Calculated properties

With r2SCAN+rVV10, we obtain for rhombohedral Tl3Y3PaS8 (R-3m, no. 166) a conduction-band effective mass of 1.90 m0.
Calculations on the (100) face of orthorhombic C8H24Cl4N2Pb (Cmc2_1, no. 36) (outermost layer H, subsurface 2 H, C and C, from the bulk band edges) with r2SCAN+rVV10 yield a surface electron affinity (EA) of 1.96 eV.
Calculations on cubic HfTiAl4 (F-43m, no. 216) with PBEsol yield a volume per atom of 16.3 A^3/atom.
With PBEsol, we obtain for ScGe3O6H3 (R3m) (at 3 GPa) a conduction-band effective mass of 0.70 m0.
With r2SCAN, we obtain for CuAu-I-type Ga2SbAs a fixed-lattice dE_VBM/dT at room temperature of 0.11 meV/K, a shift of the valence band top due to zero-point vibrations in a fixed cell of 14 meV and a phonon-induced shift of the valence band top at room temperature in a fixed cell of 39 meV.
Calculations on cubic Zn4Te3Se (P-43m, no. 215) with r2SCAN+D3(BJ)-ATM (remark: doubtful) yield a conduction-band effective mass of 0.12 m0.
Calculations on monoclinic Sc2CoGa2 (C2/m, no. 12) with r2SCAN yield a bulk modulus B of 92 GPa.
Calculations on monoclinic Mg2CdZnTe4 (Cm, no. 8) with r2SCAN (remark: doubtful: it includes the strain energy of another functional's geometry) yield a formation enthalpy of -0.79 eV/atom.